DFT results

compound	space group	system	method	remark	result
Mg2Pd8Zn	P4/mmm	-	r2SCAN	-	imaginary part of the dielectric constant due to interband transitions at 0.5 eV 83; imaginary part of the dielectric constant due to interband transitions at 0.75 eV 73; imaginary part of the dielectric constant due to interband transitions at 1 eV 44; imaginary part of the dielectric constant due to interband transitions at 1.25 eV 30; imaginary part of the dielectric constant due to interband transitions at 1.5 eV 21; imaginary part of the dielectric constant due to interband transitions at 2 eV 17
palladium selenite	P21/m, No. 11	C on the O site (C(O)), defect on 2e at 0.29, 0.25, 0.94, at the chemical potentials of the phases the host would decompose to	r2SCAN+rVV10 with HSE06 band edges	further charges may be stable	midgap formation energy 5.31 eV
ZnPd2Zr	Pmmn, No. 59	-	r2SCAN	-	absorption cross section per unit volume of a small sphere in water from 400 to 700 nm 14 μm²/μm³; absorption cross section per unit volume of a small sphere in water from 700 to 1350 nm 5.8 μm²/μm³
Ca2Bi3	Immm	-	r2SCAN+rVV10	-	unscreened Drude plasma energy 4.90 eV; minimum unscreened plasma energy over polarizations 1.44 eV; lowest plasmon frequency 12.08 eV; absorptance averaged over the solar spectrum in the opaque limit 48 %; T_lum (film thickness 10 nm) 29 %; hyperbolic window width 0.89 eV